First-principles data

Task: estimate the HSE06+D3(BJ) result for 1T-NbSe2.
Answer: bulk elastic modulus 61 GPa
Experimentally, NbSe2 (P63/mmc) has a bulk modulus of 41 GPa.

Task: estimate the PET-OMAD-S (machine-learned potential) result for NaAlSTe (I212121).
Answer: bulk elastic modulus 26 GPa